SnMo2O8 (P21/c), temperature: 300 by Boltzmann equation in r2SCAN+rVV10 -> mean lattice thermal conductivity at 300 K by the Boltzmann equation in r2SCAN 5.81 W/(m K), lattice thermal conductivity in r2SCAN with dispersion forces at 300 K in the worst direction 1.52 W/(m K), ratio of the best direction's lattice thermal conductivity to the worst's at 300 K by the Boltzmann equation in r2SCAN 5.83, mean width of the phonons, as a share of their frequency, in r2SCAN with dispersion forces at 300 K 1.8 %, share of the lattice thermal conductivity that is tunnelling between modes at 300 K by the Boltzmann equation in r2SCAN 7.00 %